Calculated properties

* TiAuGa (space group F-43m), on the lattice of HfAuGa: GW (G0W0@r²SCAN) calculated Eg (direct) 1.398 eV